Crystal, Symmetry, System, Theory, Remark, Result, measured
"HfO2: monoclinic HfO2 with 2 F and 1 Ti added, and 1 Hf and 1 O removed, structure a39395", -, -, PBEsol, -, total energy change from the initial state -0.95 eV, -
vulcanite CuTe, -, "2D sheet, 2-layer", rVV10, -, energy of cleavage 0.4 J/m², -
Sr3CaPt2, P-4m2, -, r²SCAN+rVV10, -, net spin moment 0.0 μB/atom, -
1T-PdSe2, P-3m1, -, DFT-PBEsol, -, density ρ 7.63 g/cm³; density of states at the Fermi energy 0.43 per eV per atom, "PdSe2 (distorted pyrite-type orthorhombic, Pbca): density = 6.77 g/cm³"
TlY2Te6, I4/mmm, compare: elements, BEEF-vdW, -, BEEF-vdW formation energy -0.825 eV atom⁻¹; standard deviation σ_BEEF of the formation energy E_f 0.143 eV atom⁻¹, -
Zn5Se4I2, P-4m2, -, optB86b-vdW, -, enthalpy of formation -0.6 eV atom⁻¹, -
LaSF, P4/nmm, +3% biaxial strain in the (001) plane, DFT (LDA), -, strain energy per atom 15.33 meV/atom; ⟨σ_∥⟩ (tension positive) 4.264 GPa, -
Ca6Fe17O32, Cm, -, r²SCAN+U, the magnetic order is undecided, net spin moment 0.4 μB/atom, -
Ta2Ag, P-3m1, -, DFT-PBEsol, without LO-TO splitting, highest phonon wavenumber at q = 0 (without LO–TO splitting) 150 1/cm, -
Th3Al2, P4/mbm, -, DFT (r2SCAN), the magnetic order is undecided, largest site-resolved magnetic moment 0.14 μ_B; J_s 0.07 T; spin polarization ratio at the Fermi energy (absolute value) 0.0 %; E(lowest non-FM order) − E(FM) 1 meV per magnetic atom, -
YAlN2, P3m1, -, DFT-PBE, -, orientationally averaged effective hole mass (harmonic average) 1.931 mₑ, -
Cu2O, Pn-3m, [001] axis strained uniaxially by +1%, PET-OMat-S (machine-learned potential), -, lowest Γ-point phonon frequency excluding acoustic modes (imaginary reported as negative) 41.79 1/cm, -
Tm2SiO5, P2_1/c, -, B3LYP, -, density ρ 7.33 g/cm³, -
PbAl2ZrO6, Imm2, -, SevenNet-0 (machine-learned potential), -, cell volume per atom 11 Å³ per atom, -
MgO2H2(O2), P2_1/c, -, DFT (r2SCAN), -, enthalpy of formation -1.1 eV atom⁻¹, -
Pt3PbBi2, R-3m, -, r²SCAN+rVV10, -, net spin moment 0.0 μB/atom, -
Tl2CdCl4, I4/mmm, lattice parameters set to Cs2CdCl4 values, vdW-DF2, -, average electron effective mass 0.50 mₑ, -
cubic BAs, F-43m, "biaxial ε_∥ = +1.5%, (001) plane", DFT-PBE, -, calculated lowest direct bandgap 3.007 eV, "unstrained BAs (F-43m): smallest direct gap = 4.12 eV (298 K, ellipsometry)"
hcp Cd, P63/mmc, -, DFT-PBEsol, -, D(E) averaged from about 0.2 eV below to about 0.2 eV above E_F 0.280 states/eV per atom; mean magnitude of the group velocity on the Fermi surface 12.08 10⁵ m/s, -
ScAlN2, P4/mmm, [110] axis strained uniaxially by -1%, DFT-PBEsol, -, Poisson's ratio ν_H in the Hill approximation 0.190; longitudinal wave velocity of the polycrystalline aggregate 10.60 km s⁻¹; isotropic aggregate V_S 6.559 km s⁻¹; Debye temperature derived from elastic moduli 1004 K, -
Ir3In, Pm-3m, "Zn substituting for In, 1 in 8", DFT (r2SCAN), -, D(E) averaged from about 0.4 eV below to about 0.4 eV above E_F 0.933 states/eV per atom, -
TaTiC, P3m1, -, DFT (r2SCAN), -, lowest Γ-point phonon frequency excluding acoustic modes (imaginary reported as negative) 162.2 1/cm, -
Ta2NbBiO10, Amm2, -, DFT-PBE, -, calculated band-gap energy 1.1 eV, -
Li3NbO4, P-43m, -, hybrid DFT (HSE06), -, calculated smallest direct gap 7.17 eV; density ρ 3.25 g/cm³; E_hull (compound itself excluded from the hull) 31 meV/atom, -
Cu2SiS3, Imm2, -, DFT (r2SCAN), -, average electron effective mass 0.45 mₑ, -
Li2CuFeO4, I-4m2, -, r²SCAN+U, -, density ρ 4.74 g/cm³, -
gray tin (Sn), -, -, DFT (r2SCAN), -, D(E) averaged from about 0.4 eV below to about 0.4 eV above E_F 0.054 states/eV per atom, -
LiScHf2N4, I-4m2, -, DFT (r2SCAN), -, K_0 216 GPa, -
CuInSe2, R-3m, -, PET-OMAD-S (machine-learned potential), -, second-order elastic constant C11 58.56 GPa; second-order elastic constant C12 29.48 GPa; second-order elastic constant C13 39.98 GPa; second-order elastic constant C33 182.7 GPa; second-order elastic constant C44 2.02 GPa, -
KBaLaI6, P-31c, -, hybrid DFT (HSE06), -, calculated band-gap energy 4.4 eV, -
LuCoO3, Cmcm, -, r²SCAN+U, -, enthalpy of formation -2.5 eV atom⁻¹, -
"doped AlAs (5e16 cm⁻³, 1.1 µm thick)", -, -, DFT-PBEsol, -, ΔE_f relative to the binaries 0.0 meV/atom, -